First-principles data

## Immm CsS(011) on P63/mmc MoSe2(0001)
r2SCAN+rVV10 with HSE06 band edges results
valence band lineup (CsS measured from MoSe2): 0.777 eV
conduction band lineup (CsS measured from MoSe2): 2.08 eV

## barium fluoride (111) [Fm-3m] on an antimony triiodide (0001) [R-3] substrate
r2SCAN+rVV10 with HSE06 band edges results
valence band lineup (BaF2 measured from SbI3): -2.92 eV
conduction band lineup (BaF2 measured from SbI3): 3.72 eV

## copper indium sulfide (101) [I-42d] on a lanthanum oxide (0001) [P-3m1] substrate
r2SCAN+rVV10 with HSE06 band edges results
valence band lineup (CuInS2 measured from La2O3): 1.78 eV
conduction band lineup (CuInS2 measured from La2O3): -2.30 eV

## barium orthostannate (001) [I4/mmm] on a lead sulfide (100) [Fm-3m] substrate
r2SCAN+rVV10 with HSE06 band edges results
valence band lineup (Ba2SnO4 measured from PbS): -2.57 eV

## cadmium tin phosphide (100) [I-42d] on a magnesium silicon arsenide (001) [I-42d] substrate
r2SCAN+rVV10 with HSE06 band edges results
remark: not checked against measurements
valence band lineup (CdSnP2 measured from MgSiAs2): 0.00 eV
conduction band lineup (CdSnP2 measured from MgSiAs2): -0.56 eV

## hafnium oxide (010) [Pbca] on a silica(10-10) [P3221] substrate
r2SCAN+rVV10 with HSE06 band edges results
valence band lineup (HfO2 measured from SiO2): 0.51 eV
conduction band lineup (HfO2 measured from SiO2): -1.34 eV

## aluminum arsenide (100) [F-43m] on a barium telluride (100) [Fm-3m] substrate
r2SCAN+rVV10 with HSE06 band edges results
valence band lineup (AlAs measured from BaTe): 0.63 eV
conduction band lineup (AlAs measured from BaTe): 0.57 eV

## Amm2 BaTiO3(010) on F-43m AlAs(110)
r2SCAN+rVV10 with HSE06 band edges results
valence band lineup (BaTiO3 measured from AlAs): -3.42 eV
conduction band lineup (BaTiO3 measured from AlAs): -1.88 eV

## Fd-3m ZnRh2O4(110) on P42/nmc HfO2(100)
r2SCAN+rVV10 with HSE06 band edges results
valence band lineup (ZnRh2O4 measured from HfO2): 2.04 eV
conduction band lineup (ZnRh2O4 measured from HfO2): -1.33 eV

## P63/m Ba4Ta2O9(0001) on P63/mmc InSe(0001)
r2SCAN+rVV10 with HSE06 band edges results
valence band lineup (Ba4Ta2O9 measured from InSe): 0.686 eV
conduction band lineup (Ba4Ta2O9 measured from InSe): 5.16 eV

## silver pertechnetate (001) [I41/a] on a strontium telluride (100) [Fm-3m] substrate
r2SCAN+rVV10 with HSE06 band edges results
valence band lineup (AgTcO4 measured from SrTe): -2.47 eV
conduction band lineup (AgTcO4 measured from SrTe): -2.15 eV

## molybdenum disulfide (0001) [P63/mmc] on a gallium phosphate (0001) [P3121] substrate
r2SCAN+rVV10 with HSE06 band edges results
valence band lineup (MoS2 measured from GaPO4): 2.16 eV
conduction band lineup (MoS2 measured from GaPO4): -3.11 eV

## magnesium bromide (0001) [P-3m1] on a samarium oxysulfide (0001) [P-3m1] substrate, fit 2
r2SCAN+rVV10 with HSE06 band edges results
remark: 4f levels left out
valence band lineup (MgBr2 measured from Sm2O2S): -2.22 eV
conduction band lineup (MgBr2 measured from Sm2O2S): -0.694 eV

## Pnma YF3(010) on P42/mnm MgF2(110)
r2SCAN+rVV10 with HSE06 band edges results
valence band lineup (YF3 measured from MgF2): -0.16 eV
conduction band lineup (YF3 measured from MgF2): 0.53 eV

## Cu2SiS3(010) [Cc] on an Y3TaO7(100) [C2221] substrate
r2SCAN+rVV10 with HSE06 band edges results
valence band lineup (Cu2SiS3 measured from Y3TaO7): 1.84 eV
conduction band lineup (Cu2SiS3 measured from Y3TaO7): -0.72 eV

## rubidium bromide (100) [Fm-3m] on a Sr2SnS4(010) [Ama2] substrate
r2SCAN+rVV10 with HSE06 band edges results
valence band lineup (RbBr measured from Sr2SnS4): -1.11 eV
conduction band lineup (RbBr measured from Sr2SnS4): 0.664 eV